Computed values

With PET-OMAD-S (machine-learned potential), we obtain for Ba₂TiSnO₆ (space group P4/mmm) a volume of the conventional unit cell of 133.0 Å³ and a number of formula units Z of 1.